Task: estimate the r2SCAN result for Hf₄GePN₂ [P6̄m2].
Answer: wavelength (dip in reflectance) 440 nm and reflectance (dip in reflectance) 50 %

Q: What does r2SCAN give for Ta₂NbIr₃ [Imma]?
A: The wavelength (dip in reflectance) is 550 nm and the reflectance (dip in reflectance) is 51 %.

Q: What does r2SCAN give for HfCo₄Al [F4̄3m]?
A: The wavelength (dip in reflectance) is 570 nm and the reflectance (dip in reflectance) is 51 %.

Task: estimate the r2SCAN result for LaMg₅In₇ [Imm2].
Answer: wavelength (dip in reflectance) 630 nm and reflectance (dip in reflectance) 74 %

Task: estimate the r2SCAN result for B2 YZn [Pm-3m].
Answer: wavelength (dip in reflectance) 390 nm and reflectance (dip in reflectance) 46 %

Task: estimate the r2SCAN result for Sr₂AuZn₃Ge₄ [P4̄m2].
Answer: wavelength (dip in reflectance) 620 nm and reflectance (dip in reflectance) 45 %

Q: What does r2SCAN+rVV10 give for K2TlTeS [P21/m]?
A: The wavelength (dip in reflectance) is 640 nm and the reflectance (dip in reflectance) is 16 %.

Q: What does r2SCAN give for Ca5ScAg6 [Cmmm]?
A: The wavelength (dip in reflectance) is 720 nm and the reflectance (dip in reflectance) is 57 %.

Q: What does r2SCAN give for Mo₄GaGeC₂ [P6̄m2]?
A: The wavelength (dip in reflectance) is 490 nm and the reflectance (dip in reflectance) is 44 %.

Task: estimate the r2SCAN result for Co₂NiGa₈ [Cmmm].
Answer: wavelength (dip in reflectance) 560 nm and reflectance (dip in reflectance) 44 %

Task: estimate the r2SCAN result for Sr₂RhCuZn₆ [Fm3̄m].
Answer: wavelength (dip in reflectance) 570 nm and reflectance (dip in reflectance) 42 %

Q: What does r2SCAN give for Ca₂Pt₃CuSb₄ [P4̄m2]?
A: The wavelength (dip in reflectance) is 540 nm and the reflectance (dip in reflectance) is 34 %.

Task: estimate the r2SCAN result for Sc₃Ru₂ [I4/mmm].
Answer: wavelength (dip in reflectance) 420 nm and reflectance (dip in reflectance) 39 %

Q: What does r2SCAN give for Pt₅AuZn₂ [Pbam]?
A: The wavelength (dip in reflectance) is 720 nm and the reflectance (dip in reflectance) is 59 %.

Q: What does r2SCAN give for Zr2TiZnC [P4/mmm]?
A: The wavelength (dip in reflectance) is 420 nm and the reflectance (dip in reflectance) is 47 %.

Q: What does r2SCAN give for Ca2Cu3AuGe4 [P-4m2]?
A: The wavelength (dip in reflectance) is 450 nm and the reflectance (dip in reflectance) is 33 %.

Q: What does r2SCAN+rVV10 give for La₄GePS₂ [P2/m]?
A: The wavelength (dip in reflectance) is 600 nm and the reflectance (dip in reflectance) is 26 %.

Task: estimate the r2SCAN result for AgPdF₄ [I4/mcm].
Answer: wavelength (dip in reflectance) 430 nm and reflectance (dip in reflectance) 3 %

Q: What does r2SCAN give for TmNiAl [P6̄2m]?
A: The wavelength (dip in reflectance) is 670 nm and the reflectance (dip in reflectance) is 47 %.

Q: What does r2SCAN give for NbMnIrGa [F4̄3m]?
A: The wavelength (dip in reflectance) is 460 nm and the reflectance (dip in reflectance) is 45 %.

Q: What does r2SCAN give for LaY₄S₆ [Cmcm]?
A: The wavelength (dip in reflectance) is 520 nm and the reflectance (dip in reflectance) is 10 %.

Task: estimate the r2SCAN result for ScSi [Pnma].
Answer: wavelength (dip in reflectance) 440 nm and reflectance (dip in reflectance) 42 %

Q: What does r2SCAN give for Ti₃RhN [Cmcm]?
A: The wavelength (dip in reflectance) is 440 nm and the reflectance (dip in reflectance) is 46 %.

Q: What does r2SCAN give for Sr2Au4Ga3Al [P-4m2]?
A: The wavelength (dip in reflectance) is 720 nm and the reflectance (dip in reflectance) is 63 %.

Q: What does r2SCAN give for Hf₂CP [P6₃/mmc]?
A: The wavelength (dip in reflectance) is 510 nm and the reflectance (dip in reflectance) is 38 %.

Q: What does r2SCAN give for YScZr2P4 [P2/m]?
A: The wavelength (dip in reflectance) is 700 nm and the reflectance (dip in reflectance) is 31 %.

Q: What does r2SCAN+rVV10 give for Ba₂SrTe₂ [P4/mbm]?
A: The wavelength (dip in reflectance) is 510 nm and the reflectance (dip in reflectance) is 14 %.

Q: What does r2SCAN give for YRhPt2 [P4/mmm]?
A: The wavelength (dip in reflectance) is 570 nm and the reflectance (dip in reflectance) is 42 %.

Q: What does r2SCAN give for CaLaPd₂P₂ [P6₃/mmc]?
A: The wavelength (dip in reflectance) is 550 nm and the reflectance (dip in reflectance) is 34 %.

Task: estimate the r2SCAN result for Hf₆NiTe₂ [P6̄2m].
Answer: wavelength (dip in reflectance) 430 nm and reflectance (dip in reflectance) 45 %

Task: estimate the r2SCAN result for Y₃MgCu₈ [R3m].
Answer: wavelength (dip in reflectance) 460 nm and reflectance (dip in reflectance) 48 %

Task: estimate the r2SCAN result for Y₅AsS₄ [Immm].
Answer: wavelength (dip in reflectance) 480 nm and reflectance (dip in reflectance) 8 %